formula & symmetry & functional & transport spin polarisation P$_t$ (negative for minority spin) [%] & minimum directional plasma frequency [eV] & free-carrier plasma frequency along the direction where it is highest [eV] & ρλ figure of merit [10⁻¹⁶ Ω m²] & ρ$_{0λ}$ along the optimal transport axis [10⁻¹⁶ Ω m²] & resistivity scaling figure of merit ρ$_0$ × λ (worst axis) [10⁻¹⁶ Ω m²] \\
\hline
ThOs2 & P63/mmc & r²SCAN & 0.00 & 1.69 & 1.92 & 32.8 & 28.3 & 35.5 \\
Ga$_2$Ge$_2$As & I4$_1$/amd & r²SCAN & 0.00 & 2.12 & 3.96 & 26.1 & 21.1 & 49.3 \\